First-principles data

When Mg<sub>7</sub>Si<sub>2</sub>Bi<sub>2</sub> (space group R-3m) (temperature: 900, bands: hse06, carriers: holes, doping: 19) is calculated with strained cells' levels (r2SCAN, without spin-orbit coupling), the valence-band deformation potential is 2.7 eV.
When chalcopyrite silver indium disulfide (space group I-42d) is calculated with strained cells' levels (r2SCAN, without spin-orbit coupling), the valence-band deformation potential is 2.8 eV.